DFT results

| crystal | space group | theory | remark | result |
|---|---|---|---|---|
| barium nickel phosphide BaNiP | P21/c | r²SCAN | - | N(EF) 0.029 per eV per atom |
| intermetallic In2SnBi2 | C2/m | r2SCAN+rVV10 | - | atomic volume 29.1 Å^3/atom |
| Co2Ti3V(PO4)6 | P1 | r2SCAN+U shifted to the HSE06 gap | - | calculated blueshift of the absorption onset from the bandgap 0.00 eV; energy at which direct absorption first reaches 10 per micrometre 1.48 eV; direct optical absorption coefficient α at λ = 589 nm 0.69 per μm; photovoltaic efficiency limit of a 0.5 μm film from direct optical transitions 23.3 % |
| amorphous In51Ge22Si14Zn13 oxide | - | r2SCAN+rVV10 | a learned potential made the glass | harmonic cV at 100 K 0.189 J/(g K); harmonic cV at 150 K 0.273 J/(g K); harmonic cV at 200 K 0.339 J/(g K); harmonic cV at 250 K 0.389 J/(g K); harmonic cV at room temperature 0.427 J/(g K); harmonic cV at 400 K 0.477 J/(g K) |
| ordered Ge2Si2H3Cl5 | P-1 | rVV10 | - | softest optical mode frequency at q = 0 (negative if unstable) 34.95 1/cm |
| La2Pr2O4Se3 | Amm2 | r²SCAN | 4f levels left out | formation energy relative to the convex hull 0.0 meV per atom; mass density 6.22 g/cc |
| intermetallic Cr8Ir | I4/mmm | r²SCAN | - | free-carrier plasma frequency 2.04 eV; vF,rms 1.52 ×10⁵ m/s; interconnect figure of merit ρλ 20.7 ×10⁻¹⁶ Ω m²; ħω_p,min 1.87 eV; largest principal plasma frequency 2.35 eV; ρλ along the most favorable axis 19.9 ×10⁻¹⁶ Ω m² |
| intermetallic Sc2ZrCu3 | Cmmm | r²SCAN | - | abs(CQ) for Zr 15.8 MHz; highest pure quadrupole resonance frequency of zirconium 4.71 MHz |
| Th4Sb3N4 | Amm2 | r²SCAN | - | color coordinate L* 70; a* (CIELAB colour) -9; CIELAB b* (+ yellow, − blue) 5; C*ab 11 |
| Al(NH3)2Br3 | C2/m | HSE | - | calculated Eg^dir 5.18 eV; calculated SOC-corrected band gap 4.68 eV |
| barium copper antimonide BaCuSb | P63/mmc | SOGGA | - | E_f -0.68 eV/atom |
| 4H SiC (11-20) with a TmTl (100) overlayer | - | r2SCAN+rVV10 | this method failed a lab check: work of separation | interfacial work of separation 3.90 J/m2 |
| Ba4AsI5 | C2/m | r2SCAN+rVV10 shifted to the HSE06 gap | - | RI (long-wavelength limit) 2.05; electronic dielectric constant 4.21; index of refraction at 589 nm 2.24; optical birefringence (λ → ∞) 0.034; birefringence (λ = 589 nm) 0.089; energy at which direct absorption first reaches 1 per micrometre 2.30 eV |
| HfS2 | R-3m | r2SCAN+rVV10 | - | mean on-site interatomic force constant (IFC) for Hf 189 N/m; mean on-site interatomic force constant (IFC) for S 140 N/m |
| cesium sodium technetium bromide CsNaTcBr6 | P-31c | r2SCAN+rVV10 | - | average net Bader charge per Cs atom 0.88 e; average net Bader charge per Na atom 0.87 e; average net Bader charge per Tc atom 1.46 e; average net Bader charge per Br atom -0.53 e |
| WV2S4Se2 | P3m1 | r2SCAN+rVV10 | - | calculated energy gap 0.00 eV |